Simulation summary

Within r2SCAN + SOC, holes in calcium nitride (R-3c, #167) (remark: The undoped crystal's own electrons and holes change the coefficient by 10 μV/K or more up to 10¹⁸ per cm³ at 900 K, and the second set's often at heavier doping and lower temperature too. Those values hang on the gap, and on giving electrons and holes the same relaxation time. r2SCAN usually makes a gap too narrow. HSE06 gives these bands a gap of 1.72 eV) is found to have a thermoelectric power (TEP) at 900 K with doping of 1e+18 per cubic centimetre of 635 μV K⁻¹, a thermoelectric power (TEP) at 900 K with doping of 1e+19 per cubic centimetre of 654 μV K⁻¹, a thermoelectric power (TEP) at 900 K with doping of 1e+20 per cubic centimetre of 459 μV K⁻¹ and a thermoelectric power (TEP) at 900 K with doping of 1e+21 per cubic centimetre of 261 μV K⁻¹. Within r2SCAN + SOC, holes in silver zinc gallium selenide AgZnGaSe3 (Cm, #8) (remark: The undoped crystal's own electrons and holes change the coefficient by 10 μV/K or more up to 10¹⁸ per cm³ at 600 K and up to 10¹⁹ at 900 K, and the second set's often at heavier doping and lower temperature too. Those values, of which some even have their sign reversed, hang on the gap, and on giving electrons and holes the same relaxation time. r2SCAN usually makes a gap too narrow. HSE06 gives these bands a gap of 1.14 eV) is found to have a thermoelectric power (TEP) at 900 K with doping of 1e+18 per cubic centimetre of -82 μV K⁻¹, a thermoelectric power (TEP) at 900 K with doping of 1e+19 per cubic centimetre of 420 μV K⁻¹, a thermoelectric power (TEP) at 900 K with doping of 1e+20 per cubic centimetre of 281 μV K⁻¹ and a thermoelectric power (TEP) at 900 K with doping of 1e+21 per cubic centimetre of 95 μV K⁻¹. Electron carriers in Bi2TeI (R-3m, #166) was studied in HSE06 + SOC, where its thermoelectric power (TEP) at 900 K with doping of 1e+18 per cubic centimetre equals 10 μV K⁻¹ and its thermoelectric power (TEP) at 900 K with doping of 1e+21 per cubic centimetre equals -53 μV K⁻¹. Within r2SCAN + SOC, electron carriers in TaSeO5 (P1, #1) is found to have a thermoelectric power (TEP) at 900 K with doping of 1e+18 per cubic centimetre of -709 μV K⁻¹, a thermoelectric power (TEP) at 900 K with doping of 1e+19 per cubic centimetre of -511 μV K⁻¹, a thermoelectric power (TEP) at 900 K with doping of 1e+20 per cubic centimetre of -315 μV K⁻¹ and a thermoelectric power (TEP) at 900 K with doping of 1e+21 per cubic centimetre of -129 μV K⁻¹. Within r2SCAN + SOC, electron carriers in ilmenite-type lithium niobate (R-3, #148) is found to have a thermoelectric power (TEP) at 900 K with doping of 1e+18 per cubic centimetre of -870 μV K⁻¹, a thermoelectric power (TEP) at 900 K with doping of 1e+19 per cubic centimetre of -671 μV K⁻¹, a thermoelectric power (TEP) at 900 K with doping of 1e+20 per cubic centimetre of -473 μV K⁻¹ and a thermoelectric power (TEP) at 900 K with doping of 1e+21 per cubic centimetre of -274 μV K⁻¹. Electron carriers in strontium titanium oxide SrTi2O5 (Cmcm, #63) was studied in r2SCAN + SOC, where its thermoelectric power (TEP) at 900 K with doping of 1e+18 per cubic centimetre equals -786 μV K⁻¹, its thermoelectric power (TEP) at 900 K with doping of 1e+19 per cubic centimetre equals -588 μV K⁻¹, its thermoelectric power (TEP) at 900 K with doping of 1e+20 per cubic centimetre equals -390 μV K⁻¹ and its thermoelectric power (TEP) at 900 K with doping of 1e+21 per cubic centimetre equals -199 μV K⁻¹. Within r2SCAN + SOC, electron carriers in scandium rhodium fluoride ScRhF6 (R-3, #148) is found to have a thermoelectric power (TEP) at 900 K with doping of 1e+18 per cubic centimetre of -836 μV K⁻¹, a thermoelectric power (TEP) at 900 K with doping of 1e+19 per cubic centimetre of -638 μV K⁻¹, a thermoelectric power (TEP) at 900 K with doping of 1e+20 per cubic centimetre of -439 μV K⁻¹ and a thermoelectric power (TEP) at 900 K with doping of 1e+21 per cubic centimetre of -240 μV K⁻¹. Electron carriers in yttrium molybdenum nitride YMoN3 (C2/c, #15) was studied in r2SCAN + SOC, where its thermoelectric power (TEP) at 900 K with doping of 1e+18 per cubic centimetre equals -798 μV K⁻¹, its thermoelectric power (TEP) at 900 K with doping of 1e+19 per cubic centimetre equals -600 μV K⁻¹, its thermoelectric power (TEP) at 900 K with doping of 1e+20 per cubic centimetre equals -402 μV K⁻¹ and its thermoelectric power (TEP) at 900 K with doping of 1e+21 per cubic centimetre equals -209 μV K⁻¹. Holes in InAgSeS (Cc, #9) was studied in r2SCAN + SOC (remark: The undoped crystal's own electrons and holes change the coefficient by 10 μV/K or more up to 10¹⁹ per cm³ at 900 K, and the second set's often at heavier doping and lower temperature too. Those values, of which some even have their sign reversed, hang on the gap, and on giving electrons and holes the same relaxation time. r2SCAN usually makes a gap too narrow. HSE06 gives these bands a gap of 1.22 eV), where its thermoelectric power (TEP) at 900 K with doping of 1e+18 per cubic centimetre equals -18 μV K⁻¹, its thermoelectric power (TEP) at 900 K with doping of 1e+19 per cubic centimetre equals 486 μV K⁻¹, its thermoelectric power (TEP) at 900 K with doping of 1e+20 per cubic centimetre equals 323 μV K⁻¹ and its thermoelectric power (TEP) at 900 K with doping of 1e+21 per cubic centimetre equals 158 μV K⁻¹. Within HSE06 + SOC, holes in CuGaGeS4 (I-4) is found to have a thermoelectric power (TEP) at 900 K with doping of 1e+18 per cubic centimetre of 798 μV K⁻¹, a thermoelectric power (TEP) at 900 K with doping of 1e+19 per cubic centimetre of 600 μV K⁻¹, a thermoelectric power (TEP) at 900 K with doping of 1e+20 per cubic centimetre of 402 μV K⁻¹ and a thermoelectric power (TEP) at 900 K with doping of 1e+21 per cubic centimetre of 210 μV K⁻¹. Electrons in AgAsS2 (R-3) was studied in HSE06 + SOC, where its thermoelectric power (TEP) at 900 K with doping of 1e+18 per cubic centimetre equals -722 μV K⁻¹, its thermoelectric power (TEP) at 900 K with doping of 1e+19 per cubic centimetre equals -523 μV K⁻¹, its thermoelectric power (TEP) at 900 K with doping of 1e+20 per cubic centimetre equals -324 μV K⁻¹ and its thermoelectric power (TEP) at 900 K with doping of 1e+21 per cubic centimetre equals -112 μV K⁻¹. Electrons in Zn2TaN3 (Cmc21) was studied in HSE06 + SOC, where its thermoelectric power (TEP) at 900 K with doping of 1e+18 per cubic centimetre equals -649 μV K⁻¹, its thermoelectric power (TEP) at 900 K with doping of 1e+19 per cubic centimetre equals -452 μV K⁻¹, its thermoelectric power (TEP) at 900 K with doping of 1e+20 per cubic centimetre equals -263 μV K⁻¹ and its thermoelectric power (TEP) at 900 K with doping of 1e+21 per cubic centimetre equals -125 μV K⁻¹. Holes in Ge2As2Se5 (P-3m1, #164) was studied in r2SCAN + SOC (remark: The undoped crystal's own electrons and holes change the coefficient by 10 μV/K or more up to 10¹⁹ per cm³ at 600 K and up to 10¹⁹ at 900 K, and the second set's often at heavier doping and lower temperature too. Those values hang on the gap, and on giving electrons and holes the same relaxation time. r2SCAN usually makes a gap too narrow. HSE06 gives these bands a gap of 0.70 eV), where its thermoelectric power (TEP) at 900 K with doping of 1e+19 per cubic centimetre equals 196 μV K⁻¹, its thermoelectric power (TEP) at 900 K with doping of 1e+20 per cubic centimetre equals 308 μV K⁻¹ and its thermoelectric power (TEP) at 900 K with doping of 1e+21 per cubic centimetre equals 132 μV K⁻¹. Within r2SCAN + SOC, holes in Ba3SrCa2Te6 (C2/m) is found to have a thermoelectric power (TEP) at 900 K with doping of 1e+18 per cubic centimetre of 618 μV K⁻¹, a thermoelectric power (TEP) at 900 K with doping of 1e+19 per cubic centimetre of 421 μV K⁻¹, a thermoelectric power (TEP) at 900 K with doping of 1e+20 per cubic centimetre of 231 μV K⁻¹ and a thermoelectric power (TEP) at 900 K with doping of 1e+21 per cubic centimetre of 79 μV K⁻¹. Holes in magnesium nickel oxide MgNiO3 (R-3, #148) was studied in r2SCAN+U + SOC, where its thermoelectric power (TEP) at 900 K with doping of 1e+18 per cubic centimetre equals 904 μV K⁻¹, its thermoelectric power (TEP) at 900 K with doping of 1e+19 per cubic centimetre equals 709 μV K⁻¹, its thermoelectric power (TEP) at 900 K with doping of 1e+20 per cubic centimetre equals 510 μV K⁻¹ and its thermoelectric power (TEP) at 900 K with doping of 1e+21 per cubic centimetre equals 312 μV K⁻¹. Within r2SCAN + SOC, electron carriers in monoclinic gallium oxide is found to have a thermoelectric power (TEP) at 900 K with doping of 1e+18 per cubic centimetre of -466 μV K⁻¹, a thermoelectric power (TEP) at 900 K with doping of 1e+19 per cubic centimetre of -272 μV K⁻¹ and a thermoelectric power (TEP) at 900 K with doping of 1e+20 per cubic centimetre of -107 μV K⁻¹. Holes in Mg5SeS4 (I4/mmm, #139) was studied in r2SCAN + SOC, where its thermoelectric power (TEP) at 900 K with doping of 1e+18 per cubic centimetre equals 771 μV K⁻¹, its thermoelectric power (TEP) at 900 K with doping of 1e+19 per cubic centimetre equals 573 μV K⁻¹, its thermoelectric power (TEP) at 900 K with doping of 1e+20 per cubic centimetre equals 377 μV K⁻¹ and its thermoelectric power (TEP) at 900 K with doping of 1e+21 per cubic centimetre equals 196 μV K⁻¹. Within r2SCAN + SOC, holes in luzonite-type Ga3InAs4 (remark: The undoped crystal's own electrons and holes change the coefficient by 10 μV/K or more up to 10¹⁸ per cm³ at 600 K and up to 10¹⁹ at 900 K, and the second set's often at heavier doping and lower temperature too. Those values hang on the gap, and on giving electrons and holes the same relaxation time. r2SCAN usually makes a gap too narrow. HSE06 gives these bands a gap of 0.89 eV) is found to have a thermoelectric power (TEP) at 900 K with doping of 1e+18 per cubic centimetre of 120 μV K⁻¹, a thermoelectric power (TEP) at 900 K with doping of 1e+19 per cubic centimetre of 422 μV K⁻¹, a thermoelectric power (TEP) at 900 K with doping of 1e+20 per cubic centimetre of 248 μV K⁻¹ and a thermoelectric power (TEP) at 900 K with doping of 1e+21 per cubic centimetre of 109 μV K⁻¹. Within HSE06 + SOC, holes in barium bismuth oxide Ba2BiO4 (P1, #1) is found to have a thermoelectric power (TEP) at 900 K with doping of 1e+18 per cubic centimetre of -86 μV K⁻¹, a thermoelectric power (TEP) at 900 K with doping of 1e+19 per cubic centimetre of 244 μV K⁻¹, a thermoelectric power (TEP) at 900 K with doping of 1e+20 per cubic centimetre of 231 μV K⁻¹ and a thermoelectric power (TEP) at 900 K with doping of 1e+21 per cubic centimetre of 54 μV K⁻¹. Within r2SCAN + SOC, electron carriers in MgSrB2O5 (P21/c, #14) is found to have a thermoelectric power (TEP) at 900 K with doping of 1e+18 per cubic centimetre of -548 μV K⁻¹, a thermoelectric power (TEP) at 900 K with doping of 1e+19 per cubic centimetre of -352 μV K⁻¹ and a thermoelectric power (TEP) at 900 K with doping of 1e+20 per cubic centimetre of -167 μV K⁻¹. Within HSE06 + SOC, holes in LaAsTe (Pnma, #62) is found to have a thermoelectric power (TEP) at 900 K with doping of 1e+18 per cubic centimetre of 5 μV K⁻¹, a thermoelectric power (TEP) at 900 K with doping of 1e+19 per cubic centimetre of 187 μV K⁻¹, a thermoelectric power (TEP) at 900 K with doping of 1e+20 per cubic centimetre of 229 μV K⁻¹ and a thermoelectric power (TEP) at 900 K with doping of 1e+21 per cubic centimetre of 66 μV K⁻¹. Holes in scandium gallium nitride ScGa7N8 (Cm, #8) was studied in HSE06 + SOC, where its thermoelectric power (TEP) at 900 K with doping of 1e+18 per cubic centimetre equals 796 μV K⁻¹, its thermoelectric power (TEP) at 900 K with doping of 1e+19 per cubic centimetre equals 598 μV K⁻¹, its thermoelectric power (TEP) at 900 K with doping of 1e+20 per cubic centimetre equals 401 μV K⁻¹ and its thermoelectric power (TEP) at 900 K with doping of 1e+21 per cubic centimetre equals 209 μV K⁻¹. Electrons in ZnSe (R3m) was studied in r2SCAN + SOC, where its thermoelectric power (TEP) at 900 K with doping of 1e+18 per cubic centimetre equals -380 μV K⁻¹, its thermoelectric power (TEP) at 900 K with doping of 1e+19 per cubic centimetre equals -194 μV K⁻¹ and its thermoelectric power (TEP) at 900 K with doping of 1e+20 per cubic centimetre equals -66 μV K⁻¹. Electron carriers in bismuth selenite (P21/c, #14) was studied in HSE06 hybrid DFT, where its thermoelectric power (TEP) at 900 K with doping of 1e+18 per cubic centimetre equals -729 μV K⁻¹, its thermoelectric power (TEP) at 900 K with doping of 1e+19 per cubic centimetre equals -531 μV K⁻¹, its thermoelectric power (TEP) at 900 K with doping of 1e+20 per cubic centimetre equals -333 μV K⁻¹ and its thermoelectric power (TEP) at 900 K with doping of 1e+21 per cubic centimetre equals -140 μV K⁻¹.